At the PBEsol level, Pb2TaO4 (space group I4/mmm, tetragonal) shows a cell volume (Z = 2) of 209.9 Å³. According to PET-OMat-S (machine-learned potential), SnSi2C3 (space group I-4m2) has a cell volume of 146.9 Å³ and a number of atoms in the cell of 12. According to r2SCAN, NaMn2AsSe (space group P4mm, tetragonal) has a cell volume (Z = 1) of 121.8 Å³. According to PBEsol, CaAgGaAl2 (space group I4mm, tetragonal) has a cell volume (10 atoms) of 196.2 Å³ and a volume per atom of 19.62 Å³. According to r²SCAN+rVV10, InN (space group P-6m2, hexagonal) has a cell volume of 62.08 Å³ and a number of formula units Z of 2. At the r2SCAN level, BaGa2Sb2O7 (space group R32) shows a cell volume (hexagonal axes, 36 atoms) of 651.2 Å³. According to r2SCAN, YB2C2 (space group P4/mbm, tetragonal) has a cell volume (Z = 2) of 101.9 Å³. At the r²SCAN+D4 level, 1T'''-MoS2 (space group P31m, trigonal) shows a cell volume of 166.5 Å³ and a number of atoms in the cell of 9.